First-principles data

According to DFT-r2SCAN, LaCuNb2O7 (space group P4/mmm) has a unit cell volume (11 atoms) of 176.1 Å³.
According to DFT-r2SCAN, Pd2P4S5O7 (space group P1) has a conventional cell volume (Z = 1) of 298.2 Å³.
According to DFT-PBEsol, WSnS3Se (space group Imm2) has a volume of the conventional unit cell of 546.8 Å³, a number of atoms in the cell of 24 and a volume per atom of 22.78 Å³.
At the r2SCAN+rVV10 level, Tl2CS3 (thallium(I) trithiocarbonate) (space group Cmcm) shows a volume of the conventional unit cell (24 atoms) of 595.0 Å³.